Simulation summary

When GeAs (C2/c) is calculated with r2SCANh, the unit cell volume is 1692 Å³, the number of formula units Z is 32 and the volume per atom is 26.44 Å³.
We ran r2SCAN+rVV10 on empressite (AgTe) and found that its unit cell volume is 828.2 Å³ and its number of atoms in the cell is 32.
When rock-salt CdS (Fm-3m) is calculated with DFT-HSE06, the unit cell volume is 162.2 Å³, the number of formula units Z is 4 and the volume per atom is 20.27 Å³.
We ran DFT-HSE06 on HfPt2 (I4/mmm) and found that its unit cell volume (Z = 2) is 102.9 Å³.
When In2Ga2N3As (Pmm2) is calculated with DFT-PBEsol, the unit cell volume (8 atoms) is 126.4 Å³.
When Ba2AlTaO6 (Fm-3m) is calculated with DFT (LDA), the unit cell volume (Z = 4) is 489.5 Å³.
When Hg4Se3S (P-43m) is calculated with r2SCAN+D4, the unit cell volume is 227.4 Å³ and the number of atoms in the cell is 8.
When Na4Cu6Mg2As4SeS12 (I-42m) is calculated with DFT-r2SCAN, the unit cell volume is 1308 Å³ and the number of atoms in the cell is 58.
When SrZn5 (P6/mmm) is calculated with DFT (LDA), the unit cell volume (6 atoms) is 102.1 Å³.
We ran DFT-HSE06 on RhTi4Al5 (P4/mmm) and found that its unit cell volume is 155.4 Å³, its number of atoms in the cell is 10 and its volume per atom is 15.54 Å³.
When KY(TeO3)2 (Pnma) is calculated with PBE+D3, the unit cell volume is 694.8 Å³, the number of formula units Z is 4 and the volume per atom is 17.37 Å³.
We ran DFT-PBEsol on Mg6SSe4Te (P3m1) and found that its unit cell volume (Z = 1) is 319.2 Å³.
We ran r2SCAN+U on NaV2F5 (Imm2) and found that its unit cell volume (Z = 2) is 258.1 Å³ and its volume per atom is 16.13 Å³.
When SnGeSSe (R3m) is calculated with SCAN+rVV10, the unit cell volume (hexagonal axes) is 286.6 Å³, the number of formula units Z is 3 and the volume per atom is 23.89 Å³.
We ran DFT-r2SCAN on La5Sm3Mg2Cu2 (F-43m) and found that its unit cell volume is 2944 Å³, its number of formula units Z is 8 and its volume per atom is 30.67 Å³.
We ran DFT-PBEsol on Cs3PO4 (R3m) and found that its unit cell volume (hexagonal axes, 24 atoms) is 523.7 Å³.
We ran DFT-PBEsol on V2Mo2Fe2Si5 (Ibam) and found that its unit cell volume is 543.8 Å³ and its number of atoms in the cell is 44.
We ran DFT-PBEsol on Hf3Ru2Ni (P4/mmm) and found that its unit cell volume is 97.20 Å³ and its number of atoms in the cell is 6.
When Zr3PdN (Cmcm) is calculated with DFT-r2SCAN, the unit cell volume is 342.4 Å³, the number of formula units Z is 4 and the volume per atom is 17.12 Å³.
When GaCl2I (P-1) is calculated with rVV10, the unit cell volume (Z = 2) is 250.7 Å³.
We ran MACE-MPA-0 (machine-learned potential) on YAlN2 (P3m1) and found that its unit cell volume is 139.1 Å³ and its number of atoms in the cell is 12.
When RhNi2Zn3 (P4/mmm) is calculated with DFT-r2SCAN, the unit cell volume is 72.92 Å³, the number of atoms in the cell is 6 and the volume per atom is 12.15 Å³.
We ran DFT-PBE on AlB2-type ZrB2 (P6/mmm) and found that its unit cell volume (Z = 1) is 30.74 Å³.
When 4H-ZnS (P6_3mc) is calculated with MACE-MPA-0 (machine-learned potential), the unit cell volume is 161.9 Å³ and the number of atoms in the cell is 8.
We ran DFT-PBEsol on Ti2WAl3 (R-3m) and found that its unit cell volume (hexagonal axes, 18 atoms) is 288.0 Å³ and its volume per atom is 16.00 Å³.
We ran DFT-r2SCAN on Mn7SiO12 (I4_1/acd) and found that its unit cell volume (Z = 8) is 1669 Å³ and its volume per atom is 10.43 Å³.
We ran DFT-PBEsol on SnC12Si (R3m) and found that its unit cell volume (hexagonal axes, 42 atoms) is 315.7 Å³.
We ran DFT-PBEsol on HfTaAl4 (F-43m) and found that its unit cell volume is 387.5 Å³ and its number of atoms in the cell is 24.
We ran rVV10 on GaAsP2Se6 (R3) and found that its unit cell volume (hexagonal axes, Z = 3) is 785.2 Å³ and its volume per atom is 26.17 Å³.
When Ru2CoIrSi8 (R-3m) is calculated with DFT-PBE, the unit cell volume (hexagonal axes, Z = 3) is 528.1 Å³.
We ran DFT-r2SCAN on Ti4N3 (R-3m) and found that its unit cell volume (hexagonal axes, 21 atoms) is 224.1 Å³.
When NaBiTi2O6 (C2/c) is calculated with DFT-r2SCAN, the unit cell volume is 620.7 Å³ and the number of atoms in the cell is 40.